First-principles data

## Tl2RbAsF6 in #225
r2SCAN results
calculated band gap: 2.7 eV